Simulation summary

Compound  Space group  Case  Theory  Remark  Result  experiment
Sr4Bi2O  I4mm  -  DD-RSH-CAM+SOC  -  calculated minimum vertical band gap 1.149 eV  -
YCuSnSe3  P21/m  -  r2SCAN  -  electron effective mass m* 0.56 mₑ  -
BaSbO2Cl  Cmcm  -  r2SCAN  -  me* along c 0.53 mₑ; electron effective mass along the a axis 1.1 mₑ; conduction-band effective mass along b 2.1 mₑ  -
Ca2Zn2I  P63/mmc  -  r²SCAN+rVV10  -  magnitude of e²qQ/h at the Zn site 10.7 MHz; highest-frequency Zn NQR line 3.22 MHz; EFG Vzz (I) 3.90 ×10²¹ V/m²; EFG asymmetry parameter η at the I site 0.00; magnitude of e²qQ/h at the I site 64.8 MHz; highest-frequency I NQR line 19.4 MHz  -
CaRu2GaC  Cmcm  -  r2SCAN  -  incompressibility 146 GPa  -
La3SbO3  C2/m  antisite O on the Sb sublattice (O_{Sb})  r²SCAN with HSE06 band edges  -  donor level (0/1+) above Ev 0.44 eV; donor level (0/1+) below Ec 0.86 eV  -
non-crystalline Hf0.63Zr0.37O2  -  -  r²SCAN+rVV10  a learned potential made the glass  ion-clamped dielectric constant 4.52; ε(0) 21.6  -
Na6Ca3Ge3Se2Br16  P1  close dopant pair  r²SCAN+D3(BJ)-ATM  -  calculated largest eigenvalue gap in the neighborhood of the Fermi level 2.103 eV; calculated E_gap (HOMO-LUMO) 2.103 eV  -
V2O3F3  P1  -  r²SCAN+U shifted to the HSE06 gap  -  n∞ 2.03; high-frequency dielectric constant ε∞ 4.11; refractive index at 589 nm 2.15; double refraction at long wavelengths 0.546; birefringence at a wavelength of 589 nm 0.737; νd 8.1  -
Cu6Au3Ge  P21/m  -  r2SCAN  -  occupation n_3d per Cu atom 9.8; normalized first moment of the occupied Cu 3d projected density of states about EF -2.85 eV; occupation n_5d per Au atom 9.7; normalized first moment of the occupied Au 5d projected density of states about EF -4.98 eV; occupation n_4s per Ge atom 1.6; normalized first moment of the occupied Ge 4s projected density of states about EF -8.72 eV  -
La3Bi2Te  Immm  -  r²SCAN+rVV10  -  total magnetic moment per atom 0.00 μ_B/atom  -
InMoO4  C2/c  for T = 300 K  r²SCAN+U  -  frequency ω at which the normalized cumulative κL reaches 50% 66 cm^-1; frequency ω at which the normalized cumulative κL reaches 90% 292 cm^-1  -
Tl2USe2S2  Immm  -  r²SCAN + SOC  -  valence-band spin splitting Δv 0.00 meV; spin-splitting parameter α of the valence band 0.00 eV Å; spin-splitting energy ΔE (CB) 0.00 meV; linear spin-splitting coefficient of the conduction band 0.00 eV Å  -
stishovite (silicon dioxide)  -  -  MACE-MPA-0 (machine-learned potential)  -  incompressibility 281 GPa  bulk modulus = 300 GPa (stishovite, isothermal)
Pt11Al5  P2/m  Ir replacing Pt (Ir_{Pt}) (site 1 of 7), 1 out of 22  r²SCAN+SOC  -  mean density of states in a window of roughly ±0.4 eV centred on EF 0.353 states/eV per atom  -
Zr4CSb2P  P-3m1  -  r2SCAN  -  bare conduction-electron plasma energy Ep 3.05 eV; lowest unscreened intraband plasma energy over electric-field directions 2.98 eV; energy of the lowest-lying plasmon 17.98 eV; absorptance averaged over the solar spectrum in the opaque limit 47 %; T_lum (film thickness 10 nm) 23 %; hyperbolic bandwidth 0.00 eV  -
CeAmS3  Pnma  -  r2SCAN  -  E_coh 5.24 eV atom⁻¹; ρ 6.82 g/cm3  -
Ba2MgH6  P-3m1  -  GW (G₀W₀@r²SCAN)  -  calculated minimum direct band gap 5.04 eV; Z factor at the valence band edge 0.78; quasiparticle weight at the conduction band minimum 0.82; calculated Eg^SOC 4.91 eV; calculated min. direct gap (incl. SOC) 5.01 eV  -
La3AlO6  Cmc21  La self-interstitial (La_{i}), at the defect's most favorable μ limit  r²SCAN with HSE06 band edges  -  formation energy at the VBM for charge state +3 -7.44 eV; formation energy at the VBM for charge state +2 -3.26 eV; formation energy at the VBM for charge state +1 1.32 eV; formation energy at the VBM for charge state 0 6.09 eV; formation energy at the VBM for charge state -1 11.59 eV  -
Pd3AgS  Pma2  -  r2SCAN  -  ħω_p 3.21 eV; rms Fermi velocity ⟨v_F²⟩^(1/2) 3.84 ×10⁵ m/s; ρ0λ product 19.9 ×10⁻¹⁶ Ω m²; minimum plasma frequency 2.84 eV; plasma frequency along the direction where it is highest 3.45 eV; ρ × λ (best axis) 17.3 ×10⁻¹⁶ Ω m²  -
Na3ScCr2O6  C2/m  -  r²SCAN+U  -  electron effective mass m* 4.70 mₑ  -
LaHfP2  R-3m  neutral P self-interstitial (P_{i}), 28 atoms/cell  r2SCAN  -  maximum host-atom displacement Δr_max 0.185 Å  -
Ca2PtPd3Ga4  C222  -  r2SCAN  -  mean density of states in a window of roughly ±0.4 eV centred on EF 0.427 states/eV per atom  -
RbK2Gd(PO4)2  P-3m1  -  r2SCAN  -  spin splitting between the valence band edges 0.06 eV; energy separation between the spin-up and spin-down conduction band minima 0.93 eV  -